MgGa2Br4 [C2/m] / r2SCAN+rVV10 shifted to the HSE06 gap / direct absorption onset at α = 1 μm⁻¹ 3.43 eV / calculated E$_{onset}$ − E$_{g}$ 0.18 eV / direct absorption onset at α = 10 μm⁻¹ 3.49 eV / coefficient of direct absorption for 589 nm light 0.00 per μm / ideal solar cell efficiency for a 0.5 μm thick absorber with direct absorption only 1.5 %
BaSrZnSe3 [Pnma] / r2SCAN+rVV10 shifted to the HSE06 gap / direct absorption onset at α = 1 μm⁻¹ 3.04 eV / calculated E$_{onset}$ − E$_{g}$ 0.26 eV / direct absorption onset at α = 10 μm⁻¹ 3.59 eV / coefficient of direct absorption for 589 nm light 0.00 per μm / ideal solar cell efficiency for a 0.5 μm thick absorber with direct absorption only 3.7 %
monoclinic Rb2UI2Br4 [C2/m, No. 12] / r2SCAN+U shifted to the HSE06 gap / direct absorption onset at α = 1 μm⁻¹ 3.03 eV / calculated E$_{onset}$ − E$_{g}$ 0.14 eV / direct absorption onset at α = 10 μm⁻¹ 4.78 eV / coefficient of direct absorption for 589 nm light 0.00 per μm / ideal solar cell efficiency for a 0.5 μm thick absorber with direct absorption only 2.8 %
KV(SO4)2 [C2/m] / r2SCAN+U shifted to the HSE06 gap / direct absorption onset at α = 1 μm⁻¹ 4.74 eV / calculated E$_{onset}$ − E$_{g}$ 1.52 eV / direct absorption onset at α = 10 μm⁻¹ 4.92 eV / coefficient of direct absorption for 589 nm light 0.00 per μm / ideal solar cell efficiency for a 0.5 μm thick absorber with direct absorption only 0.3 %
C26H38N4O8P2 [P-1] / r2SCAN+rVV10 shifted to the HSE06 gap / direct absorption onset at α = 1 μm⁻¹ 3.82 eV / calculated E$_{onset}$ − E$_{g}$ 0.07 eV / direct absorption onset at α = 10 μm⁻¹ 3.86 eV / coefficient of direct absorption for 589 nm light 0.00 per μm / ideal solar cell efficiency for a 0.5 μm thick absorber with direct absorption only 0.2 %
dialuminium titanium pentaoxide [No. 36] / r2SCAN shifted to the HSE06 gap / direct absorption onset at α = 1 μm⁻¹ 5.11 eV / calculated E$_{onset}$ − E$_{g}$ 0.08 eV / direct absorption onset at α = 10 μm⁻¹ 5.44 eV / coefficient of direct absorption for 589 nm light 0.00 per μm / ideal solar cell efficiency for a 0.5 μm thick absorber with direct absorption only 0.0 %
Ag2NiInF7 [Imma] / r2SCAN+U shifted to the HSE06 gap / direct absorption onset at α = 1 μm⁻¹ 4.25 eV / calculated E$_{onset}$ − E$_{g}$ 0.96 eV / direct absorption onset at α = 10 μm⁻¹ 6.68 eV / coefficient of direct absorption for 589 nm light 0.00 per μm / ideal solar cell efficiency for a 0.5 μm thick absorber with direct absorption only 0.3 %
C$_{30}$H$_{26}$F$_{8}$N$_{4}$O$_{2}$ [No. 2] / r2SCAN+rVV10 shifted to the HSE06 gap / direct absorption onset at α = 1 μm⁻¹ 4.19 eV / calculated E$_{onset}$ − E$_{g}$ 0.02 eV / direct absorption onset at α = 10 μm⁻¹ 4.19 eV / coefficient of direct absorption for 589 nm light 0.00 per μm / ideal solar cell efficiency for a 0.5 μm thick absorber with direct absorption only 0.0 %
MgZnNiTi3O9 [P3] / r2SCAN+U shifted to the HSE06 gap / direct absorption onset at α = 1 μm⁻¹ 4.61 eV / calculated E$_{onset}$ − E$_{g}$ 0.09 eV / direct absorption onset at α = 10 μm⁻¹ 4.85 eV / coefficient of direct absorption for 589 nm light 0.00 per μm / ideal solar cell efficiency for a 0.5 μm thick absorber with direct absorption only 0.0 %
Rb2HfI5Br [I4mm] / r2SCAN+rVV10 shifted to the HSE06 gap / direct absorption onset at α = 1 μm⁻¹ 3.07 eV / calculated E$_{onset}$ − E$_{g}$ 0.15 eV / direct absorption onset at α = 10 μm⁻¹ 3.42 eV / coefficient of direct absorption for 589 nm light 0.00 per μm / ideal solar cell efficiency for a 0.5 μm thick absorber with direct absorption only 3.8 %
Li$_{2}$CuSiO$_{4}$ [No. 121] / r2SCAN shifted to the HSE06 gap / direct absorption onset at α = 1 μm⁻¹ 3.62 eV / calculated E$_{onset}$ − E$_{g}$ 0.04 eV / direct absorption onset at α = 10 μm⁻¹ 3.62 eV / coefficient of direct absorption for 589 nm light 0.00 per μm / ideal solar cell efficiency for a 0.5 μm thick absorber with direct absorption only 0.8 %
ScGaS$_{3}$ [No. 62] / r2SCAN shifted to the HSE06 gap / direct absorption onset at α = 1 μm⁻¹ 3.28 eV / calculated E$_{onset}$ − E$_{g}$ 0.25 eV / direct absorption onset at α = 10 μm⁻¹ 3.60 eV / coefficient of direct absorption for 589 nm light 0.00 per μm / ideal solar cell efficiency for a 0.5 μm thick absorber with direct absorption only 2.3 %
KAg$_{2}$YBr$_{6}$ [No. 146] / r2SCAN+rVV10 shifted to the HSE06 gap / direct absorption onset at α = 1 μm⁻¹ 4.21 eV / calculated E$_{onset}$ − E$_{g}$ 0.79 eV / direct absorption onset at α = 10 μm⁻¹ 4.40 eV / coefficient of direct absorption for 589 nm light 0.00 per μm / ideal solar cell efficiency for a 0.5 μm thick absorber with direct absorption only 0.1 %
BaNb2O6 [P-31m] / r2SCAN shifted to the HSE06 gap / direct absorption onset at α = 1 μm⁻¹ 5.18 eV / calculated E$_{onset}$ − E$_{g}$ 0.25 eV / direct absorption onset at α = 10 μm⁻¹ 5.50 eV / coefficient of direct absorption for 589 nm light 0.00 per μm / ideal solar cell efficiency for a 0.5 μm thick absorber with direct absorption only 0.0 %
C14H10O4 [P2/c] / r2SCAN+rVV10 shifted to the HSE06 gap / direct absorption onset at α = 1 μm⁻¹ 3.70 eV / calculated E$_{onset}$ − E$_{g}$ 0.45 eV / direct absorption onset at α = 10 μm⁻¹ 4.68 eV / coefficient of direct absorption for 589 nm light 0.00 per μm / ideal solar cell efficiency for a 0.5 μm thick absorber with direct absorption only 0.5 %
Ca4PrO(BO3)3 [Cm] / r2SCAN shifted to the HSE06 gap (remark: 4f levels left out) / direct absorption onset at α = 1 μm⁻¹ 6.69 eV / calculated E$_{onset}$ − E$_{g}$ 0.60 eV / direct absorption onset at α = 10 μm⁻¹ 7.03 eV / coefficient of direct absorption for 589 nm light 0.00 per μm / ideal solar cell efficiency for a 0.5 μm thick absorber with direct absorption only 0.0 %
pharmacolite (CaHAsO$_{4}$·2H$_{2}$O) / r2SCAN+rVV10 shifted to the HSE06 gap / direct absorption onset at α = 1 μm⁻¹ 6.63 eV / calculated E$_{onset}$ − E$_{g}$ 0.30 eV / direct absorption onset at α = 10 μm⁻¹ 7.30 eV / coefficient of direct absorption for 589 nm light 0.00 per μm / ideal solar cell efficiency for a 0.5 μm thick absorber with direct absorption only 0.0 %
C$_{4}$H$_{3}$NO$_{3}$ [No. 14] / r2SCAN+rVV10 shifted to the HSE06 gap / direct absorption onset at α = 1 μm⁻¹ 4.41 eV / calculated E$_{onset}$ − E$_{g}$ 0.20 eV / direct absorption onset at α = 10 μm⁻¹ 4.49 eV / coefficient of direct absorption for 589 nm light 0.00 per μm / ideal solar cell efficiency for a 0.5 μm thick absorber with direct absorption only 0.0 %
NH4SbO2 [P21/c] / r2SCAN+rVV10 shifted to the HSE06 gap / direct absorption onset at α = 1 μm⁻¹ 4.27 eV / calculated E$_{onset}$ − E$_{g}$ 0.38 eV / direct absorption onset at α = 10 μm⁻¹ 4.52 eV / coefficient of direct absorption for 589 nm light 0.00 per μm / ideal solar cell efficiency for a 0.5 μm thick absorber with direct absorption only 0.0 %
Pb$_{2}$MnBr$_{6}$ [No. 12] / r2SCAN+U+rVV10 shifted to the HSE06 gap / direct absorption onset at α = 1 μm⁻¹ 3.91 eV / calculated E$_{onset}$ − E$_{g}$ 0.22 eV / direct absorption onset at α = 10 μm⁻¹ 4.30 eV / coefficient of direct absorption for 589 nm light 0.00 per μm / ideal solar cell efficiency for a 0.5 μm thick absorber with direct absorption only 0.1 %
PrP5O14 [P21/c] / r2SCAN shifted to the HSE06 gap (remark: 4f levels left out) / direct absorption onset at α = 1 μm⁻¹ 8.08 eV / calculated E$_{onset}$ − E$_{g}$ 0.54 eV / direct absorption onset at α = 10 μm⁻¹ 8.54 eV / coefficient of direct absorption for 589 nm light 0.00 per μm / ideal solar cell efficiency for a 0.5 μm thick absorber with direct absorption only 0.0 %
Ba2As2O5 [P21/c] / r2SCAN shifted to the HSE06 gap / direct absorption onset at α = 1 μm⁻¹ 4.16 eV / calculated E$_{onset}$ − E$_{g}$ 0.03 eV / direct absorption onset at α = 10 μm⁻¹ 4.96 eV / coefficient of direct absorption for 589 nm light 0.00 per μm / ideal solar cell efficiency for a 0.5 μm thick absorber with direct absorption only 0.0 %
SrCu(SeO$_{3}$)$_{2}$ [No. 15] / r2SCAN shifted to the HSE06 gap / direct absorption onset at α = 1 μm⁻¹ 4.05 eV / calculated E$_{onset}$ − E$_{g}$ 0.02 eV / direct absorption onset at α = 10 μm⁻¹ 4.05 eV / coefficient of direct absorption for 589 nm light 0.00 per μm / ideal solar cell efficiency for a 0.5 μm thick absorber with direct absorption only 0.0 %
K2MgSiSe4 [I-42m] / r2SCAN+rVV10 shifted to the HSE06 gap / direct absorption onset at α = 1 μm⁻¹ 4.15 eV / calculated E$_{onset}$ − E$_{g}$ 0.44 eV / direct absorption onset at α = 10 μm⁻¹ 4.50 eV / coefficient of direct absorption for 589 nm light 0.00 per μm / ideal solar cell efficiency for a 0.5 μm thick absorber with direct absorption only 0.0 %